DFT results

With PBEsol+U, we obtain for SnRhMnO6 [P42nm] a static permittivity of 20.6.